First-principles data

Ca4Nb4Sn3Ge (Amm2) by PET-MAD-S 1.6 (machine-learned potential) -> unit cell volume 583.3 Å³, number of formula units Z 2
tetragonal Ir4Mn2P (I4/mmm) by DFT (r2SCAN) -> unit cell volume 196.1 Å³, number of atoms in the cell 14, volume per atom 14.01 Å³
trigonal C4Nb2TaTi (P3m1) by r²SCAN+rVV10 -> unit cell volume (Z = 1) 100.7 Å³
hexagonal GaOs3Zr2 (P63/mmc) by DFT (LDA) -> unit cell volume (12 atoms) 192.7 Å³, volume per atom 16.06 Å³
monoclinic Bi2Ge2S5 (Cm) by DFT-PBEsol -> unit cell volume 431.9 Å³, number of atoms in the cell 18, volume per atom 24.00 Å³
tetragonal AgPd2Sn (P4/mmm) by SCAN+rVV10 -> unit cell volume 132.5 Å³, number of atoms in the cell 8, volume per atom 16.56 Å³
monoclinic CrFeTe5 (P21/c) by r²SCAN+rVV10 -> unit cell volume (Z = 4) 741.4 Å³
tetragonal Al2CoHf2Ir2Ni (P-4m2) by DFT (r2SCAN) -> unit cell volume 118.8 Å³, number of atoms in the cell 8
Na7Dy3Cl16 (P-1) by DFT (r2SCAN) -> unit cell volume (Z = 1) 699.4 Å³
SrMo2(PO4)3 (P-1) by r²SCAN+U -> unit cell volume 492.8 Å³, number of formula units Z 2, volume per atom 13.69 Å³
rhombohedral AlH6Ti (R-3) by DFT-PBEsol -> unit cell volume (hexagonal axes) 176.6 Å³, number of atoms in the cell 24
AgAsO3 (R-3) by DFT (r2SCAN) -> unit cell volume (hexagonal axes) 357.6 Å³, number of atoms in the cell 30
NaRhS2 (P-3m1) by r²SCAN+rVV10 -> unit cell volume 69.96 Å³, number of formula units Z 1
monoclinic Li2SScSe3Y (Pm) by DFT (r2SCAN) -> unit cell volume (8 atoms) 170.0 Å³
orthorhombic B4Ba4CaCrO28Si8 (Fmm2) by PBE0 -> unit cell volume 2442 Å³, number of atoms in the cell 184, volume per atom 13.27 Å³
ZrTiSiGe (Pmm2) by DFT-PBE -> unit cell volume 139.3 Å³, number of formula units Z 2
orthorhombic LiPt (Pmmn) by SCAN+rVV10 -> unit cell volume 54.48 Å³, number of formula units Z 2, volume per atom 13.62 Å³
Hf7Co6 (R-3m) by GAM -> unit cell volume (hexagonal axes) 627.2 Å³, number of atoms in the cell 39
TbBi2O4Br (P4/mmm) by r²SCAN+D4 -> unit cell volume 138.2 Å³, number of atoms in the cell 8
orthorhombic Ca2Ga3LaO8 (Pmc21) by hybrid DFT (HSE06) -> unit cell volume 335.2 Å³, number of formula units Z 2
tetragonal Ag2AlCa3 (P4/mmm) by DFT (r2SCAN) -> unit cell volume 151.5 Å³, number of atoms in the cell 6
monoclinic BiNa3O4 (P2/c) by hybrid DFT (HSE06) -> unit cell volume 208.5 Å³, number of formula units Z 2
orthorhombic AlB3N4 (Imm2) by PET-MAD-S 1.6+D3(BJ) (machine-learned potential) -> unit cell volume 173.2 Å³, number of formula units Z 2
monoclinic As2GaIn2P (Pm) by DFT-PBEsol -> unit cell volume (Z = 2) 305.1 Å³
hexagonal SeTi (P-6m2) by DFT-PBEsol -> unit cell volume 32.99 Å³, number of formula units Z 1, volume per atom 16.50 Å³
NaCu2ScF8 (P4/mcc) by r²SCAN+U -> unit cell volume (24 atoms) 273.1 Å³
AgPt (P4/nmm) by MS1 -> unit cell volume (Z = 2) 62.90 Å³
rhombohedral Ge3Si5Sn2 (R3m) by MACE-MPA-0 (machine-learned potential) -> unit cell volume (hexagonal axes) 716.3 Å³, number of atoms in the cell 30
orthorhombic SeTeV4 (Imma) by HSE06+D3(BJ) -> unit cell volume 374.1 Å³, number of formula units Z 4
tetragonal LiNi2P2 (I4/mmm) by DFT (r2SCAN) -> unit cell volume 127.6 Å³, number of atoms in the cell 10, volume per atom 12.76 Å³
AuSeH (P-1) by HSE06+D3(BJ) -> unit cell volume (Z = 2) 118.0 Å³, volume per atom 19.66 Å³
monoclinic C6H21BN3P (Cc) by r²SCAN+rVV10 -> unit cell volume 1034 Å³, number of formula units Z 4